Pd3PtIn2 [Cmmm] | r²SCAN | DOS at E$_F$: 0.31 per eV per atom
Ni$_3$MgSi$_6$ [R-3m, No. 166] | r²SCAN | shear modulus μ: 70.3 GPa | E: 179 GPa | negative ratio of transverse to axial strain: 0.27 | crystallographic density D$_x$: 4.33 g/cm³ | hydrostatic bulk modulus: 130 GPa | universal anisotropic index: 0.35
Y3AuGe3 [C2/m] | r²SCAN | Y 4d partial density of states at the Fermi level per eV per Y atom: 0.47 | Au 5d partial density of states at the Fermi level per eV per Au atom: 0.064 | Ge 4s partial density of states at the Fermi level per eV per Ge atom: 0.014 | Ge 4p partial density of states at the Fermi level per eV per Ge atom: 0.16
Ag$_2$Sr$_3$As$_4$ [C2/m, No. 12] | r2SCAN+rVV10 | C$_{46}$: 4.4 GPa
RhLaSbO [P4/nmm, No. 129] | r²SCAN | reflectance dip wavelength: 460 nm | reflectance at the dip: 33 %
InZnCsCl$_6$ [P312, No. 149] | PBEsol+D3 | E$_f$: -1.54 eV atom⁻¹
Ag$_2$Yb [Fd-3m, No. 227] | PET-OMat-S (machine-learned potential) | E$_f$: -0.21 eV atom⁻¹
AlScSr$_2$O$_5$ [Ima2, No. 46], electrons in the conduction band | r2SCAN+SOC | Seebeck coefficient at 600 K and a carrier concentration of 1e+18 cm⁻³: -508 uV/K | Seebeck coefficient at 600 K and a carrier concentration of 1e+19 cm⁻³: -312 uV/K | Seebeck coefficient at 600 K and a carrier concentration of 1e+20 cm⁻³: -136 uV/K
Mn$_2$AsTe$_2$ [R-3m, No. 166] | r2SCAN+rVV10 | calculated band gap of the monolayer: 0.00 eV
Al$_4$Pt$_3$Ca$_2$Ge [P-4m2, No. 115] | r²SCAN | imaginary part of the dielectric constant due to interband transitions at 0.5 eV: 79 | imaginary part of the dielectric constant due to interband transitions at 0.75 eV: 44 | imaginary part of the dielectric constant due to interband transitions at 1 eV: 33 | imaginary part of the dielectric constant due to interband transitions at 1.25 eV: 28 | imaginary part of the dielectric constant due to interband transitions at 1.5 eV: 20 | imaginary part of the dielectric constant due to interband transitions at 2 eV: 20
Zn$_4$Mg$_8$Y [I4/mmm, No. 139] | r²SCAN | bulk elastic modulus: 54 GPa
RhSrAsF [P4/nmm, No. 129] | r²SCAN | optical reflectivity R at 450 nm: 30 % | optical reflectivity R at 550 nm: 38 % | optical reflectivity R at 633 nm: 28 % | optical reflectivity R at 650 nm: 26 %